Simulation summary

DFT-PBEsol predicts that indium antimonate in #12 has a theoretical band-gap energy of 0.8 eV.
DFT-PBEsol gives Pt3Pd6Tl2Cd in #12 a bulk elastic modulus of 182 GPa.
r2SCAN+rVV10 gives RbCeCdTe3 in Cmcm a V/N of 37 Å³ per atom.
DFT (r2SCAN) gives CaMgB4 in #65 a V/N of 11 Å³ per atom.